Simulation summary

formula; symmetry; system; theory; remark; result
Cu5PSe4Cl2; Amm2, No. 38; -; DFT-r2SCAN; -; "energy above hull 57 meV/atom; cohesive energy 3.25 eV/atom; density 5.27 g/cm³"
SrAgSF; P4/nmm; O on F's site; r2SCAN with HSE06 band edges; "further charges may be stable; The perfect crystal gains by a distortion that a defect or a carrier set off in another calculation, so it is probably unstable at 0 K, and these numbers are for the undistorted form"; "unpaired electrons (charge 0) 1; unpaired electrons (charge -1) 0.00"